Calculated properties

ScAl6BN8 in P3m1
functional: r2SCAN
unit cell volume (Z = 1): 165.7 Å³